With r2SCAN, we obtain for ordered Mg0.75Zn0.25S (#31) a magnetic moment per atom of 0.00 μ_B/atom.
Calculations on EuIr2P2 (#154) with r2SCAN yield a magnetic moment per atom of 0.00 μ_B/atom.
Calculations on La6Co2Zn (Immm) with r2SCAN yield a magnetic moment per atom of 0.00 μ_B/atom.
With r²SCAN+rVV10, we obtain for GdBi23TeSe29S6 (#8) (remark: the magnetic order is undecided) a magnetic moment per atom of 0.12 μ_B/atom.
With HSE06, we obtain for FrOsF6 (R-3m) a magnetic moment per atom of 0.38 μ_B/atom.
With r²SCAN+D3, we obtain for FeTe2O5Br (P21/c) (remark: in its own antiferromagnetic order) a magnetic moment per atom of 0.00 μ_B/atom.
With r2SCAN, we obtain for K2HgNpO6 (#12) a magnetic moment per atom of 0.08 μ_B/atom.
With r2SCAN, we obtain for Ti5Ir4Pd (#123) a magnetic moment per atom of 0.00 μ_B/atom.